{"formula": "B2 ruthenium monoaluminide", "xc": "PBEsol", "volume of the unit cell (2 atoms) [Å³]": 26.34}